DFT results

We ran hybrid DFT (HSE06) on Mg4SnTe5 (space group I4/mmm) and found that its cell volume is 548.5 Å³, its number of atoms in the cell is 20 and its volume per atom is 27.43 Å³. We ran DFT (r2SCAN) on MgCdS2 (space group #33) and found that its cell volume (16 atoms) is 383.3 Å³ and its volume per atom is 23.95 Å³. We ran DFT (r2SCAN) on Zr2Ni2Sn (space group Cmmm) and found that its volume of the unit cell (10 atoms) is 175.4 Å³ and its volume per atom is 17.54 Å³. When In4AlNSb4 (space group #160) is calculated with PET-MAD-S 1.6 (machine-learned potential), the unit cell volume (hexagonal axes) is 895.4 Å³ and the number of formula units Z is 3.